Calculated properties

NY₂ (R-3m) / rev-vdW-DF2 / magnetic moment: 0.00 μB/formula unit
O₄TiV (C222₁) / WC / magnetic moment: 0.98 μB per formula unit
BaLiMnS₃ (P2₁/m) / r2SCAN / net magnetic moment: 0.00 μB/formula unit
Ca2BiO2(AsO4) (Cmc21) / r2SCAN / total magnetic moment per formula unit: 0.00 μB
Bi₂O₄Zn (Pnma) / r²SCAN+rVV10 / total magnetic moment: 0.00 μB per formula unit
Co₃GeSi₅ (Cmce) / r2SCAN / net magnetic moment: 0.00 μB/formula unit
Ag₃Cs₂ (Immm) / PBEsol / total magnetic moment per formula unit: 0.00 Bohr magnetons
Mn₂O₉Sr₃W (P-3m1) / r2SCAN / total magnetic moment: 8.00 μB per formula unit
OsPTi (P-62m) / r2SCAN / magnetic moment: 0.00 μB/formula unit
Ca₃Cu₃O₁₆P₄ (P2₁/c) / r²SCAN+U / net moment per formula unit: 1.00 μB
AlGa₃P₄ (P-43m) / HSE06 / magnetic moment: 0.00 μB per formula unit
AuBr₂ClRb (C2/m) / r²SCAN+rVV10 / net magnetic moment: 0.00 μB per formula unit
S₈Sn₂TiV (P2/m) / rVV10 (remark: another spin order may be lower) / total magnetic moment: 0.72 μB/formula unit
RbAlTe2O8 (P-1) / r2SCAN / magnetic moment: 0.00 μB/formula unit
Sr3P (R-3m) / r²SCAN+rVV10 / total magnetic moment: 0.8 μB per formula unit
Cu₃Se₅Ti₂Tl (Cmcm) / r2SCAN / total magnetic moment: 0.00 μB/formula unit
Au₂PbS₂ (C2/c) / optB86b-vdW / magnetic moment per formula unit: 0.00 μB
Ag₂CaEu₂ (Cmmm) / r2SCAN / total spin moment: 0.00 μB/formula unit
BFO (P4₂/m) / r²SCAN+rVV10 / total magnetic moment: 0.00 μB per formula unit
Co₄FeW (F-43m) / LDA (remark: another spin order may be lower) / net moment per formula unit: 4.54 μB
AlCa₂Rh₂ (Immm) / r2SCAN / magnetic moment per formula unit: 0.00 μB
Ag₉NO₁₁Si₂ (P1) / r²SCAN+rVV10 / magnetic moment per formula unit: 0.00 μB
Sc2PbN (P63/mmc) / r2SCAN / total spin moment per formula unit: 0.00 μB
BaCs₂I₄ (I-42d) / r2SCAN / net moment per formula unit: 0.00 μB
PtZr (Pm-3m) / PBE / net moment: 0.00 μB/formula unit
As₂CeP₃ (P2₁/m) / r2SCAN / total spin moment: 0.00 μB/formula unit
InTe₄Tl₂U (P2/m) / r²SCAN+rVV10 / total spin moment: 0.00 μB per formula unit
BrIn₃La₅ (P6₃/mcm) / r²SCAN+rVV10 / magnetic moment per formula unit: 0.00 μB
ZrTi2Co3 (P4/mmm) / r2SCAN / magnetic moment per formula unit: 2.83 μB
InTa₃ (Pm-3n) / PBEsol / net magnetic moment: 0.00 μB per formula unit
half-Heusler MnNiSb (F-43m) / PBEsol / magnetic moment: 4.00 μB per formula unit
HgI₆Tl₄ (P4/mnc) / r²SCAN+rVV10 / total magnetic moment per formula unit: 0.00 Bohr magnetons